First-principles data

Within hybrid DFT (HSE06), Y2Pt5Si2 in P4/mmm is found to have an elastic constant C44 of 94.21 GPa, an isotropic Poisson ratio (VRH) of 0.330, a longitudinal sound velocity v_l (polycrystalline) of 4.386 km s⁻¹, a transverse sound velocity v_t of the polycrystalline aggregate of 2.208 km s⁻¹ and a θ_D from the mean sound velocity of 286.5 K.

L12 VIr3 (110) deposited on cubic ZnSe2 (110) was studied in r2SCAN+rVV10, where its closest atomic contact across the interface equals 2.37 Å and its potential step due to the interface dipole equals -1.04 eV.

monoclinic Al2 Cd1 O4 in P21/m was studied in DFT (r2SCAN), where its electron band mass equals 0.39 mₑ.

Within DFT (r2SCAN), orthorhombic Ga1 Ir1 Pt1 Sc1 in Pmmm is found to have an imaginary part of the interband dielectric function at 3 eV of 16 and an imaginary part of the interband dielectric function at 5 eV of 12.